Simulation summary

Q: What does r²SCAN+U give for PuBiSrO6 (P-31c)?
A: The electron occupation of the 5f subshell per plutonium atom is 4.7, the occupied Pu 5f band center relative to the valence band maximum is -1.71 eV, the electron occupation of the 2p subshell per oxygen atom is 4.7 and the occupied O 2p band center relative to the valence band maximum is -1.96 eV.

Task: estimate the r²SCAN+U result for CoPbLi4O6 (C2).
Answer: E(VB) − E(VB−1) in the spin channel of the valence-band maximum 0.02 eV